Simulation summary

compound	symmetry	system	functional	result
Sc3ZnAl3Si2	#189	-	r²SCAN	heat of formation -0.6 eV atom⁻¹
Ra4Mn3CmO12	#166	-	r2SCAN+U	computed band gap in the presence of spin-orbit coupling 0.00 eV
LiC4	R-3m	-	r2SCAN+rVV10	barrier height for layer gliding 6.27 meV/Å²; interlayer slip barrier (harder-to-shear interface if there are two) 6.27 meV/Å²
SrLaPd4Si4	#123	-	r²SCAN	density of states at the Fermi level 0.53 per eV per atom
Ge3O4	#135	substitutional chlorine on the oxygen site (Cl_O), at (x, y, z) = (0.33, 0.83, 0.25), Wyckoff 8g	r2SCAN with HSE06 band edges	ε(+1/0) − E_v 2.23 eV; donor ionization energy (+1/0) 0.95 eV; acceptor ionization energy (0/−1) 2.49 eV; E_c − ε(0/−1) 0.69 eV
NaSr3IrO6	#167	-	r²SCAN	electric field gradient (EFG) V_zz at sodium nuclei -1.61 ×10²¹ V/m²; asymmetry parameter of the electric field gradient at Na 0.21; size of the Na NMR quadrupolar coupling C_Q 4.05 MHz; highest pure quadrupole resonance frequency of sodium 2.04 MHz; electric field gradient (EFG) V_zz at strontium nuclei -6.51 ×10²¹ V/m²; asymmetry parameter of the electric field gradient at Sr 0.43
Ti4GaSi7	#119	-	r²SCAN	average QTAIM atomic volume of Ti 9.9 Å3; average QTAIM atomic volume of Ga 14.7 Å3; average QTAIM atomic volume of Si 16.9 Å3
Ta4Zn3	#191	-	r²SCAN	Fermi-level density of states g(E_F) in the presence of SOC 0.39 per eV per atom; cohesive energy E_c including the spin-orbit interaction 5.05 eV atom⁻¹
Sc11Nb3O24	P1	N on O's site, site 1a at 0.59 0.66 0.62	r2SCAN with HSE06 band edges	ε(+3/+2) − E_v 1.30 eV; E_c − ε(+3/+2) 3.50 eV
PdSn4	#68	-	r²SCAN	electric field gradient (EFG) V_zz at tin nuclei -4.09 ×10²¹ V/m²; asymmetry parameter of the electric field gradient at Sn 0.39
β-Ga2O3	C2/m	C on O's site next to In on Ga's site	HSE06	metastable ε(+1/0) − E_v 2.21 eV; metastable donor ionization energy (+1/0) 1.98 eV
V2Ni3Rh3	Pmmm	-	r²SCAN	average QTAIM atomic volume of V 9.1 Å3; average QTAIM atomic volume of Ni 11.4 Å3; average QTAIM atomic volume of Rh 15.3 Å3
CaTi2TeO8	#12	-	r²SCAN	shortest Ti–O distance 1.77 angstrom; shortest Te–O distance 1.91 angstrom; shortest Ca–O distance 2.28 angstrom
NpNiAsN	P4/nmm	-	r²SCAN	electric field gradient (EFG) V_zz at nickel nuclei 1.68 ×10²¹ V/m²; asymmetry parameter of the electric field gradient at Ni 0.00; size of the Ni NMR quadrupolar coupling C_Q 6.56 MHz; highest pure quadrupole resonance frequency of nickel 3.28 MHz; electric field gradient (EFG) V_zz at arsenic nuclei 3.65 ×10²¹ V/m²; asymmetry parameter of the electric field gradient at As 0.00
CH3Cl	#36	-	r2SCAN+rVV10	modulus of rigidity (G) 6.3 GPa; modulus of elasticity 15.6 GPa; Poisson's ratio 0.25; theoretical density 1.50 g cm⁻³; hydrostatic bulk modulus 10.3 GPa; universal elastic anisotropy index 0.98
WRu3	Pm-3m	-	r²SCAN	theoretical density 14.36 g cm⁻³; ⟨d_NN⟩ 2.710 angstrom; a-axis lattice constant 3.833 angstrom; shortest interatomic distance involving W 2.710 angstrom